Q: What does MACE-MPA-0 (machine-learned potential) give for zinc-blende InSb (F-43m)?
A: The unit cell volume is 289.0 Å³ and the number of atoms in the cell is 8.

Task: estimate the HSE06 hybrid DFT result for LiSi2N3 (P61).
Answer: unit cell volume 340.9 Å³ and number of formula units Z 6

Task: estimate the SG4 result for cubic V<sub>2</sub>WFe (Fm-3m).
Answer: unit cell volume (Z = 4) 205.4 Å³ and volume per atom 12.84 Å³

Task: estimate the GFN1-xTB (tight binding) result for triclinic Al<sub>5</sub>InP<sub>3</sub>As<sub>3</sub> (P1).
Answer: unit cell volume (12 atoms) 266.0 Å³

Q: What does r²SCAN+U give for orthorhombic Na<sub>2</sub>Li<sub>3</sub>CoO<sub>4</sub> (Pnnm)?
A: The unit cell volume (40 atoms) is 418.0 Å³.

Task: estimate the r2SCAN meta-GGA result for orthorhombic ZrGa<sub>2</sub>Ge (Cmcm).
Answer: unit cell volume (16 atoms) 292.6 Å³ and volume per atom 18.29 Å³

Task: estimate the r2SCAN meta-GGA result for ThSi2 (P6/mmm).
Answer: unit cell volume (3 atoms) 61.23 Å³

Q: What does CHGNet 0.3.0 (machine-learned potential) give for FeB-type YNi?
A: The unit cell volume (Z = 4) is 161.5 Å³.